formula & space group & method & remark & result \\
\hline
Ca-Au-Ga compound Ca$_{2}$Au$_{3}$Ga & Cm & PET-OMat-S (machine-learned potential) & - & unit cell volume (Z = 2) 268.8 Å³; volume per atom 22.40 Å³ \\
cerium silver protactinium oxide CeAgPa$_{2}$O$_{8}$ & F222 & r²SCAN & - & volume of the conventional unit cell 631.7 Å³; number of atoms in the cell 48 \\
Bi$_{7}$Cu$_{16}$O$_{32}$P & C2 & r²SCAN+U & - & cell volume V 1296 Å³; number of formula units Z 2 \\
Al$_{3}$Ga$_{4}$NP$_{6}$ & R3m & r²SCAN & - & unit cell volume (hexagonal axes, 42 atoms) 794.4 Å³ \\
m-zirconium dioxide & - & PBEsol & doubtful & unit-cell volume 139.8 Å³; number of formula units Z 4 \\
indium aluminum oxide InAlO$_{3}$ & P6$_{3}$/mmc & PET-MAD-S 1.6 (machine-learned potential) & - & conventional cell volume (10 atoms) 108.7 Å³ \\
Mo-Ru-Al compound MoRu$_{6}$Al$_{5}$ & Cmmm & r²SCAN & - & volume of the conventional unit cell 324.5 Å³; number of formula units Z 2 \\
ferroelectric LiNbO3 & R3c & MACE-MPA-0+D3(BJ) (machine-learned potential) & - & unit cell volume (hexagonal axes) 324.4 Å³; number of formula units Z 6 \\
Ca-Pt compound Ca$_{4}$Pt & I4$_{1}$/amd & r²SCAN & - & unit cell volume 691.6 Å³; number of formula units Z 4 \\
titanium tantalum aluminum carbide Ti$_{3}$TaAl$_{2}$C$_{2}$ & P$\bar{3}$m1 & vdW-DF2 & - & unit cell volume (16 atoms) 235.0 Å³ \\
sodium lutetium mercury fluoride NaLuHgF$_{6}$ & P$\bar{6}$2c & PBE0 & - & unit-cell volume 218.0 Å³; number of atoms in the cell 18 \\
face-centered tetragonal indium & - & PBE+D4 & - & cell volume (2 atoms) 52.26 Å³ \\
Mo3Au & Pm-3n & r²SCAN & - & cell volume V 126.9 Å³; number of atoms in the cell 8; volume per atom 15.87 Å³ \\
Na2US3 & C2/m, monoclinic & PBEsol & - & unit cell volume 533.2 Å³; number of atoms in the cell 24 \\
tantalum vanadium nitride TaVN & P3m1 & LDA & - & volume of the conventional unit cell 34.86 Å³; number of atoms in the cell 3; volume per atom 11.62 Å³ \\
MnSrBaTeO$_{6}$ & F$\bar{4}$3m & PBEsol & not the ground state & unit-cell volume (40 atoms) 529.1 Å³ \\
strontium gallium phosphide Sr$_{3}$GaP$_{3}$ & Cmce & r²SCAN+rVV10 & - & unit-cell volume (Z = 8) 1481 Å³ \\
zirconium platinum sulfide Zr$_{3}$PtS$_{8}$ & P$\bar{3}$m1 & vdW-DF2 & - & volume of the conventional unit cell 286.8 Å³; number of formula units Z 1 \\
AuCu3-type In$_{3}$Sc & - & WC & - & cell volume (4 atoms) 88.91 Å³ \\
Zn2PdAl & F-43m & vdW-DF & - & volume of the unit cell 245.7 Å³; number of formula units Z 4 \\
Si3GeC2 & Cmc21 & PET-MAD-S 1.6 (machine-learned potential) & - & cell volume V 316.5 Å³; number of formula units Z 4; volume per atom 13.19 Å³ \\
ordered In$_{0.5}$Ga$_{0.5}$S & P$\bar{6}$m2 & PET-OMat-S+D3(BJ) (machine-learned potential) & - & unit-cell volume 189.9 Å³; number of atoms in the cell 8 \\
magnesium zinc indium fluoride MgZnIn$_{2}$F$_{6}$ & Fm$\bar{3}$m & r²SCAN & - & unit cell volume 548.9 Å³; number of atoms in the cell 40; volume per atom 13.72 Å³ \\
NiPS3 & C2/m & MS2 & - & unit cell volume 395.8 Å³; number of atoms in the cell 20; volume per atom 19.79 Å³ \\
Al$_{2}$Ga$_{2}$NP$_{3}$ & Cm & r²SCAN+SOC & - & unit-cell volume (Z = 2) 279.9 Å³ \\
Y-Cu-Au-Zn compound Y$_{4}$CuAuZn$_{2}$ & Pmm2 & SOGGA & - & conventional cell volume (Z = 1) 170.8 Å³; volume per atom 21.35 Å³ \\
lanthanum iron telluride La$_{2}$FeTe$_{4}$ & P$\bar{1}$ & r²SCAN+rVV10 & - & unit cell volume (14 atoms) 462.8 Å³ \\
yttrium silver silicide Y$_{2}$Ag$_{5}$Si$_{2}$ & P4/mmm & vdW-DF-cx & - & volume of the conventional unit cell (Z = 1) 170.4 Å³ \\
In2SnMoO8 & Cmmm & r²SCAN & - & unit cell volume (Z = 2) 295.4 Å³ \\
Ir4As3Se5 & R3 & r²SCAN+rVV10 & - & unit-cell volume (hexagonal axes) 1277 Å³; number of atoms in the cell 72 \\
CsNaCl2 & P4/nmm, tetragonal & optPBE-vdW & - & unit cell volume 266.8 Å³; number of formula units Z 2; volume per atom 33.35 Å³ \\
RbNaTiO3 & C2/c & MACE-MPA-0 (machine-learned potential) & - & unit cell volume (Z = 4) 372.4 Å³ \\